First-principles data

At the DFT-PBEsol level, InAlNSb (P3m1) shows a conventional cell volume of 85.42 Å³ and a number of formula units Z of 1.
At the MACE-MPA-0 (machine-learned potential) level, InLiO2 (P-6m2) shows a volume of the unit cell of 51.39 Å³, a number of atoms in the cell of 4 and a volume per atom of 12.85 Å³.